Simulation summary

| Crystal | Space group | Method | Result |
|---|---|---|---|
| Sr$_6$NiZn$_3$ | #71 | DFT (r2SCAN) | conventional cell volume 1345 Å³; number of atoms in the cell 40 |
| NiZnN$_2$Cl$_2$ | #38 | rev-vdW-DF2 | conventional cell volume (12 atoms) 182.3 Å³; volume per atom 15.19 Å³ |